| Crystal | Symmetry | System | Functional | Remark | Result |
|---|---|---|---|---|---|
| Y2MgIr2 | C2/c | - | DFT-r2SCAN | - | N(EF) including spin-orbit coupling 0.35 per eV per atom; cohesive energy per atom with spin-orbit coupling (SOC) 5.29 eV/atom |
| Pd5Au2Bi | I4/mmm | - | DFT-r2SCAN | - | electronic DOS at the Fermi energy 0.51 per eV per atom |
| P6/mmm SrPd₅(101̄0) grown on R3̄m B₆O(101̄1) | - | - | r2SCAN+rVV10 | this method failed a lab check: work of separation | work per unit area to separate the interface into two free surfaces 2.95 J m-2 |
| Li2MgCdBiSb | Pmm2 | +3.6% shear strain between [001] and [100] | DFT-HSE06 | - | mean distance to the closest neighbouring atom 2.875 Å; minimum first-shell distance around Bi 2.875 Å; largest Bi–ligand distance in the first coordination shell 2.981 Å |
| Ca₂Ni₂Ga₃ | C2/m, #12 | - | DFT-r2SCAN | - | N_3d(EF) of Ca in states/(eV·Ca atom) 0.27; N_3d(EF) of Ni in states/(eV·Ni atom) 0.38; N_4s(EF) of Ga in states/(eV·Ga atom) 0.031; N_4p(EF) of Ga in states/(eV·Ga atom) 0.31 |
| TlAgFe₂Cl₈ | R3̄, #148 | - | r2SCAN + SOC | - | magnetocrystalline anisotropy K -0.15 MJ/m³; magnetocrystalline anisotropy (MCA) -0.14 meV per magnetic atom |
| Fe2CuGe | P-3m1 | - | DFT-r2SCAN | - | formation energy -0.03 eV/atom |
| EuAuCd | Pnma | - | DFT-r2SCAN | - | bulk resistivity times mean free path along the axis where the product is largest 32.2 ×10⁻¹⁶ Ω m² |
| beta-BaCu₄S₃ | - | - | DFT-r2SCAN | - | barium electric field gradient (Vzz) -6.24 ×10²¹ V/m²; Ba quadrupolar asymmetry parameter ηQ 0.56; abs(CQ) for Ba 35.6 MHz; highest NQR transition frequency for Ba 18.7 MHz |
| Gd2Ge2O7 | Fd-3m | at 300 K | DFT-r2SCAN | - | lattice thermal conductivity 5.9 W m-1 K-1; monoisotopic lattice thermal conductivity 6.0 W m-1 K-1; lattice thermal conductivity at a grain size of 100 nm 3.9 W m-1 K-1; lattice component of thermal diffusivity 2.2 mm²/s; volumetric specific heat at constant volume 2.75 MJ/(m³ K); heat-capacity-weighted anharmonic linewidth (% of frequency) 2.3 |
| ordered GeSe₀.₅Te₀.₅ | Cm, #8 | - | rev-vdW-DF2 | - | volume 26.9 Å^3/atom |
| Na2S2O3 | P21/c | - | DFT-r2SCAN | - | electronic part of the relative permittivity (εel) 2.60; ε0 − ε∞ 3.33; refractive index (RI) 1.61; birefringence δ 0.074; below-gap reflectance 0.055; electronic contribution to the polarizability 9.02 Å³ per formula unit |